According to DD-RSH-CAM, substitutional Tm on the Ag site in Ag$_2$Zr(SeO$_3$)$_2$F$_2$ [Cmce, orthorhombic] (8d site (0.22, 0, 0)) (remark: further charges may be stable; 4f levels left out) has a transition level above valence band (+2/0) of 3.75 eV and a transition level below conduction band (+2/0) of 1.79 eV.
At the HSE level, Vac_O in rhombohedral B2BaHfO6 [R-3c, No. 167] (remark: further charges may be stable) shows a transition level above valence band (+2/0) of 3.73 eV, a transition level below conduction band (+2/0) of 2.87 eV, a transition level above valence band (0/-1) of 5.48 eV, a transition level below conduction band (0/-1) of 1.11 eV, a transition level above valence band (-1/-2) of 5.94 eV and a transition level below conduction band (-1/-2) of 0.65 eV.
At the HSE level, Lu_Ta in tetragonal LuTaO4 (lutetium orthotantalate) [I41/a, No. 88] (remark: further charges may be stable) shows a transition level above valence band (0/-2) of 1.13 eV and a transition level below conduction band (0/-2) of 4.88 eV.
According to r²SCAN+rVV10 with HSE06 band edges, N_Se in monoclinic CsGaSe3 [P21/c, No. 14] (site multiplicity 4, Wyckoff letter e, coordinates 0.05 0.68 0.86) has a transition level above valence band (0/-1) of 1.61 eV and a transition level below conduction band (0/-1) of 1.12 eV.